r²SCAN+rVV10 predicts that K2Ge3O7 (C2/c) has a density of 3.66 g/cm3, an E_hull (compound itself excluded from the hull) of 41 meV/atom and a cohesive energy of the solid of 4.77 eV per atom.

r²SCAN+rVV10 gives Ba2LiSbTe (P-6m2, no. 187) a density of 4.83 g/cm3, an E_hull (compound itself excluded from the hull) of 36 meV/atom and a cohesive energy of the solid of 3.77 eV per atom.

r²SCAN+rVV10 predicts that Rb2LiAlH6 (Fm-3m) has a density of 2.72 g/cm3, an E_hull (compound itself excluded from the hull) of 23 meV/atom and a cohesive energy of the solid of 2.46 eV per atom.

r²SCAN+rVV10 gives CdHf2N3 (R-3m) a density of 10.05 g/cm3, a cohesive energy of the solid of 6.23 eV per atom and a N(EF) of 0.272 per eV per atom.

GGA-PBE predicts that Mg2As2O5 (C2/c, no. 15) has a density of 3.00 g/cm3, an E_hull (compound itself excluded from the hull) of 31 meV/atom and a cohesive energy of the solid of 4.60 eV per atom.

r²SCAN gives Os4UTh (F-43m, no. 216) a density of 18.49 g/cm3, an E_hull (compound itself excluded from the hull) of 49 meV/atom, a cohesive energy of the solid of 7.49 eV per atom and a N(EF) of 0.98 per eV per atom.

GGA-PBEsol gives IrCoBaGe2 (I-4m2, no. 119) a density of 8.97 g/cm3 and a N(EF) of 0.28 per eV per atom.

r²SCAN predicts that siderite (FeCO3) (R-3c) has a density of 3.98 g/cm3, an E_hull (compound itself excluded from the hull) of 23 meV/atom and a cohesive energy of the solid of 5.60 eV per atom. Measurements on it find a density of 3.96 g/cm³ (calcite type).

r²SCAN predicts that FeRbS2 (C2, no. 5) has a density of 3.27 g/cm3, an E_hull (compound itself excluded from the hull) of 128 meV/atom and a cohesive energy of the solid of 3.76 eV per atom. Measurements on FeRbS2 (C2/c) find a density of 3.21 g/cm³ (X-ray density, X-ray diffraction).

GGA-PBEsol predicts that B1 ScS (+2.25% [110] uniaxial strain) has a density of 3.722 g/cm3, an average nearest-neighbor distance ⟨dNN⟩ of 2.571 Å, a shortest bond length from S to its first coordination sphere of 2.571 Å, a first-shell S bond distance (max.) of 2.586 Å and an average lateral strain of -0.692 %. Experimentally, unstrained ScS (Fm-3m) has a density of 3.59 g/cm³ (pycnometry).

r²SCAN+rVV10 gives Bi2Pb2Pt3La2 (P3m1, no. 156) a density of 11.69 g/cm3, a cohesive energy of the solid of 5.03 eV per atom and a N(EF) of 0.31 per eV per atom.

r²SCAN+rVV10 gives TlInS2-III (P63/mmc) a density of 6.71 g/cm3, an E_hull (compound itself excluded from the hull) of -44 meV/atom and a cohesive energy of the solid of 3.50 eV per atom.

r²SCAN gives rhombohedral AlLaO3 (spin-unpolarized) a density of 6.51 g/cm3 and a cohesive energy of the solid of 6.83 eV per atom. As measured, AlLaO3 (rhombohedral perovskite, R-3c) has a density of 6.51 g/cm³.

r²SCAN predicts that WCa3O6 (R-3, no. 148) has a density of 4.79 g/cm3 and a cohesive energy of the solid of 6.19 eV per atom.

r²SCAN+rVV10 gives hexagonal GaTe (P63/mmc) a density of 5.38 g/cm3, an E_hull (compound itself excluded from the hull) of -83 meV/atom and a cohesive energy of the solid of 3.18 eV per atom. As measured, GaTe (monoclinic, C2/m) has a density of 5.44 g/cm³.

r²SCAN gives EuZrB2O6 (P21/m, no. 11) a density of 5.28 g/cm3, an E_hull (compound itself excluded from the hull) of 39 meV/atom and a cohesive energy of the solid of 6.83 eV per atom.

r²SCAN gives BiTl5O4 (P-1, no. 2) a density of 9.02 g/cm3, an E_hull (compound itself excluded from the hull) of 28 meV/atom and a cohesive energy of the solid of 3.20 eV per atom.

rev-vdW-DF2 gives Lu4O4TeSe (Cmmm, no. 65) a density of 9.27 g/cm3.

r²SCAN+D4 gives PtXeF6 (P-1, no. 2) a density of 5.42 g/cm3.

r²SCAN predicts that 8H-ZnS (P63mc, no. 186) has a density of 4.13 g/cm3, an E_hull (compound itself excluded from the hull) of -599 meV/atom and a cohesive energy of the solid of 3.19 eV per atom. In the lab, ZnS (phase not stated) shows a density of 4.09 g/cm³ (Irtran 2) and a cohesive energy of 147 kcal/mol.

r²SCAN+rVV10 predicts that HgAgSBr (Pmma, no. 51) has a density of 6.70 g/cm3 and a cohesive energy of the solid of 2.47 eV per atom. When HgAgSBr (orthorhombic) is measured, the density is 6.59 g/cm³ (X-ray density).

r²SCAN+rVV10 predicts that Cd2SrTeO6 (P-1, no. 2) has a density of 6.80 g/cm3, an E_hull (compound itself excluded from the hull) of 4 meV/atom and a cohesive energy of the solid of 4.22 eV per atom.

r²SCAN gives Fe2HfSi2 (I4/mmm, no. 139) a density of 8.21 g/cm3, a cohesive energy of the solid of 5.50 eV per atom and a N(EF) of 0.255 per eV per atom.

r²SCAN+U gives Fe2CuLi7O10 (P-1, no. 2) a density of 3.77 g/cm3 and an E_hull (compound itself excluded from the hull) of 64 meV/atom.